Simulation summary

formula, symmetry, method, remark, result
SnSbSe3, P21/m, r²SCAN+rVV10, without LO-TO splitting, ω_max(Γ) 210 cm⁻¹
SbOF3, P21/c, r²SCAN+rVV10 shifted to the HSE06 gap, -, n∞ 1.62; ε∞ 2.63; index of refraction n for 589 nm light 1.64; Δn(λ → ∞) 0.080; birefringence at 589 nm 0.082; Vd 42